Q: What does DFT (r2SCAN) give for the (110) face of Li$_{3}$NbO$_{4}$ (Pmn2$_{1}$) (d$_{slab}$ = 8.5 Å)?
A: The CBM depth below vacuum is 0.88 eV.